Computed values

According to r²SCAN, orthorhombic TaIrSi (Pnma) has a resistivity–mean free path product along the worst axis of 62.7 ×10⁻¹⁶ Ω m². At the r²SCAN level, trigonal Nb3MnGa2C2 (P3m1) shows a main component Vzz of the EFG tensor at Mn of -0.42 ×10²¹ V/m², an asymmetry parameter of the electric field gradient at Mn of 0.00, a size of the Mn NMR quadrupolar coupling CQ of 3.36 MHz and a max. NQR freq. (Mn) of 1.01 MHz. According to GGA-PBEsol, Ba3Al2In4 (C2/m) has a density of states N(E) averaged over approximately EF ± 0.2 eV of 0.518 states/eV per atom. According to r²SCAN+rVV10, monoclinic C4H5GdN2O7S (P21/c) has an electron affinity of an isolated layer of 0.21 eV, a M_tot (monolayer) of 7 μB per formula unit, a layer height h from lowest to highest nucleus of 12.50 Å, a bulk layer spacing d of 10.57 Å and a nearest atom-pair distance across the interlayer gap of 2.17 Å. According to r²SCAN, La3Ni2P2N3 (I4/mmm) has a mean atoms-in-molecules (AIM) charge on La of 1.75 e, a mean atoms-in-molecules (AIM) charge on Ni of 0.00 e, a mean atoms-in-molecules (AIM) charge on P of 0.24 e and a mean atoms-in-molecules (AIM) charge on N of -1.91 e. According to r²SCAN, tetragonal Sr2Ag3GaAl4 (P-4m2) has an electron occupation of the 3p subshell per aluminum atom of 2.5 and a centroid of the occupied Al 3p PDOS (EF = 0) of -2.48 eV. At the r²SCAN level, triclinic La3RuIn (P-1) shows a net magnetization of 0.036 T and a spin polarization ratio at the Fermi level of 9 %. At the r²SCAN level, tetragonal La2Pd4Pt2Si (I4/mmm) shows a plasma energy of 2.46 eV, an rms Fermi velocity ⟨v_F²⟩^(1/2) of 3.39 ×10⁵ m/s, an interconnect figure of merit ρλ of 32.6 ×10⁻¹⁶ Ω m², a minimum unscreened plasma frequency of 2.10 eV, an ωp,max of 3.05 eV and an electrical resistivity times electron mean free path (ρ·λ) for transport along the best axis of 23.1 ×10⁻¹⁶ Ω m². At the r²SCAN level, amorphous Mg45Ca36Zr19 (remark: a learned potential made the glass; the alloy has partly unmixed; not converged) shows an absolute Seebeck coefficient at 300 K of 2.9 μV K⁻¹. According to r²SCAN, the 99Ru Mössbauer resonance in orthorhombic V3Ru (Cmcm) has an isomeric shift of ruthenium referred to Ru metal of 0.24 mm/s, a nuclear quadrupole coupling constant of ruthenium of -0.21 mm/s, a main component Vzz of the EFG tensor at Ru of -2.70 ×10²¹ V/m² and an asymmetry parameter of the electric field gradient at Ru of 0.18. At the r²SCAN with spin–orbit coupling level, holes in Ba3Sr3Sb2N2 (P63/mmc) (remark: The undoped crystal's own electrons and holes change the coefficient by 10 μV/K or more up to 10¹⁸ per cm³ at 900 K, and the second set's often at heavier doping and lower temperature too. Those values hang on the gap, and on giving electrons and holes the same relaxation time. r2SCAN usually makes a gap too narrow. HSE06 gives these bands a gap of 1.25 eV) shows a (S²σ/τ)_max at T = 600 K of 12 ×10¹⁰ W/(m K² s) and a (S²σ/τ)_max at T = 900 K of 19 ×10¹⁰ W/(m K² s). According to r²SCAN+rVV10, orthorhombic K2Se5 (dipotassium pentaselenide) (P212121) has a c-axis electron effective mass of 0.54 m₀, a me*[100] of 1.3 m₀ and a me*[010] of 1.4 m₀. According to r²SCAN with HSE06 band edges, Nb(Mo) in hexagonal Mg2Mo3O8 (P63mc) has a full width at half maximum of the emission band at 300 K for hole capture at charge -1 of 0.51 eV. According to r²SCAN, monoclinic CaFe5As3 (P21/m) has a L* of 74, a redness (a*) of 0.00, a colour coordinate b* of 3 and a CIELAB chroma C* of 3. At the r²SCAN+rVV10 level, K2Sb4S7 (C2/c) (at 300 K) shows a frequency below which phonons contribute 50% of κL in 100 nm grains of 30 cm⁻¹ and a frequency below which phonons contribute 90% of κL in 100 nm grains of 127 cm⁻¹. According to r²SCAN+rVV10, the (110) surface of PbTe2 (Pa-3) (ending in PbTe2 (out of Pb2Te2) over Te and, on the other side, ending in Te over Pb (out of Pb2Te2) and Te) has a mean surface energy γ of 0.37 J/m² and an average isotropic surface stress (positive = tensile) of 0.2 N/m.